Simulation summary

Calculations on hexagonal BaY2Si6 (space group P6/mmm) with r2SCAN yield a R(450 nm) of 59 %, a R(550 nm) of 67 %, a R(633 nm) of 72 % and a R(650 nm) of 73 %.

Calculations on monoclinic Sr3Pt2Sb4 (space group C2/m) with r²SCAN+rVV10 yield a R(450 nm) of 44 %, a R(550 nm) of 40 %, a R(633 nm) of 40 % and a R(650 nm) of 41 %.

Calculations on Mg8CuAg2 (space group C2/m) with r2SCAN yield a R(450 nm) of 81 %, a R(550 nm) of 80 %, a R(633 nm) of 82 % and a R(650 nm) of 82 %.

Calculations on Sr3Rh3Zn (space group Cmcm) with r2SCAN yield a R(450 nm) of 46 %, a R(550 nm) of 52 %, a R(633 nm) of 54 % and a R(650 nm) of 54 %.

Calculations on Ca2Au4Ga3Ge (space group P-4m2) with r2SCAN yield a R(450 nm) of 60 %, a R(550 nm) of 67 %, a R(633 nm) of 71 % and a R(650 nm) of 72 %.

With r2SCAN, we obtain for tetragonal WFe2Ni (space group I-4m2) a R(450 nm) of 60 %, a R(550 nm) of 56 %, a R(633 nm) of 56 % and a R(650 nm) of 56 %.

Calculations on orthorhombic La3Au4Ga4 (space group Immm) with r2SCAN yield a R(450 nm) of 45 %, a R(550 nm) of 51 %, a R(633 nm) of 52 % and a R(650 nm) of 53 %.

Calculations on PdAg6Au (space group P-6m2) with r2SCAN yield a R(450 nm) of 58 %, a R(550 nm) of 70 %, a R(633 nm) of 75 % and a R(650 nm) of 77 %.

With r2SCAN, we obtain for hexagonal UMo13P9 (space group P-6m2) a R(450 nm) of 54 %, a R(550 nm) of 53 %, a R(633 nm) of 56 % and a R(650 nm) of 57 %.

With r2SCAN, we obtain for hexagonal ordered ZnGa0.5Al1.5 (space group P63/mmc) a R(450 nm) of 90 %, a R(550 nm) of 91 %, a R(633 nm) of 90 % and a R(650 nm) of 89 %.

Calculations on tetragonal Mg2RhIn (space group I-4m2) with r2SCAN yield a R(450 nm) of 53 %, a R(550 nm) of 54 %, a R(633 nm) of 51 % and a R(650 nm) of 50 %.

Calculations on tetragonal Sc2MoGa5 (space group I4mm) with r2SCAN yield a R(450 nm) of 53 %, a R(550 nm) of 54 %, a R(633 nm) of 52 % and a R(650 nm) of 52 %.

With r2SCAN, we obtain for orthorhombic Ba6AgZn5 (space group Cmmm) a R(450 nm) of 60 %, a R(550 nm) of 53 %, a R(633 nm) of 44 % and a R(650 nm) of 45 %.

Calculations on Y4CuGa12 (space group Im-3m) with r2SCAN yield a R(450 nm) of 69 %, a R(550 nm) of 71 %, a R(633 nm) of 71 % and a R(650 nm) of 71 %.

Calculations on cubic DyH2 (space group Fm-3m) with r2SCAN yield a R(450 nm) of 29 %, a R(550 nm) of 20 %, a R(633 nm) of 7 % and a R(650 nm) of 4 %.

With r2SCAN, we obtain for tetragonal ScTa4Ru5 (space group P4/mmm) a R(450 nm) of 53 %, a R(550 nm) of 49 %, a R(633 nm) of 47 % and a R(650 nm) of 47 %.

With r2SCAN, we obtain for monoclinic V4W5 (space group C2/m) a R(450 nm) of 55 %, a R(550 nm) of 56 %, a R(633 nm) of 59 % and a R(650 nm) of 59 %.

With r2SCAN, we obtain for hexagonal ScPtSi (space group P-62m) a R(450 nm) of 42 %, a R(550 nm) of 42 %, a R(633 nm) of 45 % and a R(650 nm) of 46 %.

Calculations on tetragonal UPTe (space group I4/mmm) with r2SCAN yield a R(450 nm) of 44 %, a R(550 nm) of 41 %, a R(633 nm) of 44 % and a R(650 nm) of 45 %.

With r2SCAN, we obtain for tetragonal ordered CaMg0.5Zn1.5Pt2 (space group P-4m2) a R(450 nm) of 52 %, a R(550 nm) of 64 %, a R(633 nm) of 64 % and a R(650 nm) of 64 %.

With r2SCAN, we obtain for monoclinic ordered AgTe0.5S1.5 (space group C2/c) a R(450 nm) of 55 %, a R(550 nm) of 53 %, a R(633 nm) of 52 % and a R(650 nm) of 52 %.

Calculations on LaYMgGa (space group F-43m) with r2SCAN yield a R(450 nm) of 58 %, a R(550 nm) of 60 %, a R(633 nm) of 57 % and a R(650 nm) of 56 %.

Calculations on monoclinic Er5S7 (space group C2/m) with r2SCAN yield a R(450 nm) of 19 %, a R(550 nm) of 15 %, a R(633 nm) of 14 % and a R(650 nm) of 14 %.

With r2SCAN, we obtain for orthorhombic Pd3Au2Sn8 (space group Cmmm) a R(450 nm) of 57 %, a R(550 nm) of 69 %, a R(633 nm) of 75 % and a R(650 nm) of 76 %.

Calculations on rhombohedral Zn3Ga2 (space group R-3m) with r2SCAN yield a R(450 nm) of 91 %, a R(550 nm) of 91 %, a R(633 nm) of 90 % and a R(650 nm) of 90 %.

With r2SCAN, we obtain for trigonal ordered Hf0.25Ti0.75Sb0.5As0.5 (space group P3m1) a R(450 nm) of 48 %, a R(550 nm) of 47 %, a R(633 nm) of 48 % and a R(650 nm) of 48 %.

Calculations on orthorhombic Ba4PtAg3 (space group Pmm2) with r2SCAN yield a R(450 nm) of 43 %, a R(550 nm) of 42 %, a R(633 nm) of 48 % and a R(650 nm) of 49 %.

Calculations on tetragonal YScTa2Ge2 (space group P4mm) with r2SCAN yield a R(450 nm) of 48 %, a R(550 nm) of 48 %, a R(633 nm) of 49 % and a R(650 nm) of 49 %.

Calculations on cubic Ba4YBi3O12 (space group Im-3m) with r2SCAN yield a R(450 nm) of 16 %, a R(550 nm) of 16 %, a R(633 nm) of 15 % and a R(650 nm) of 15 %.

Calculations on tetragonal CaYRh (space group I4mm) with r²SCAN+rVV10 yield a R(450 nm) of 41 %, a R(550 nm) of 49 %, a R(633 nm) of 58 % and a R(650 nm) of 59 %.

Calculations on cubic La12Ni6Ga (space group Im-3) with r2SCAN yield a R(450 nm) of 53 %, a R(550 nm) of 57 %, a R(633 nm) of 60 % and a R(650 nm) of 62 %.

Calculations on Y8As4P3S (space group R-3m) with r2SCAN yield a R(450 nm) of 34 %, a R(550 nm) of 35 %, a R(633 nm) of 36 % and a R(650 nm) of 36 %.